## Ni3PdP2 in P-62m
r²SCAN results
density: 8.17 g/cm³
formation energy with respect to competing phases: 36 meV per atom
crystal binding energy relative to isolated atoms: 4.62 eV/atom
total density of states (TDOS) at E_F: 0.62 per eV per atom

## TlSe-type TlS(101) slab, film thickness 7.7 Å
PBEsol results
calculated lowest direct bandgap: 1.125 eV
experimental value: TlS (TlS II, α-NaFeO2 type, R-3m): optical gap = 1.0 eV (298 K, metastable high-pressure phase, measured at ambient pressure; approximate, ±0.1 eV, optical absorption)

## La2BeO4 in Pnma
HSE06 results
calculated band gap: 5.25 eV

## AgAl3As2Te2 in P-4m2
r²SCAN results
volume per atom: 26.6 Å^3/atom